First-principles data

At the r2SCAN+rVV10 level, amorphous 62.5SiO₂–13.1La₂O₃–11.9B₂O₃–12.5GeO₂ (mol%) (remark: a learned potential made the glass) shows a Cahill-Watson-Pohl minimum thermal conductivity at T = 300 K of 0.90 W/m·K, a κ_min (Cahill-Pohl, high-T limit) of 0.99 W/m·K, a longitudinal sound velocity of 4.82 km s⁻¹ and a transverse sound velocity v_t of 2.70 km s⁻¹.
According to r2SCAN+rVV10, Pb0.45Nb0.27Zr0.2Bi0.08O1.65 glass (remark: a learned potential made the glass; the cells have voids) has a Cahill-Watson-Pohl minimum thermal conductivity at T = 300 K of 0.54 W/m·K, a κ_min (Cahill-Pohl, high-T limit) of 0.56 W/m·K, a longitudinal sound velocity of 3.15 km s⁻¹ and a transverse sound velocity v_t of 1.69 km s⁻¹.